{"compound": "tetragonal Ag2CuGeTe4", "space_group": "No. 121", "method": "BEEF-vdW", "unit-cell volume (16 atoms) [Å³]": 497.7}
{"compound": "tetragonal HfNb2In", "space_group": "No. 123", "method": "OFR2", "unit-cell volume (Z = 1) [Å³]": 76.58, "volume per atom [Å³]": 19.14}
{"compound": "cubic CsRaAs", "space_group": "No. 216", "method": "r²SCAN", "volume of the conventional unit cell (12 atoms) [Å³]": 562.1, "volume per atom [Å³]": 46.84}
{"compound": "trigonal BSeF", "space_group": "No. 156", "method": "r²SCAN+rVV10", "conventional cell volume [Å³]": 47.40, "number of formula units Z": 1}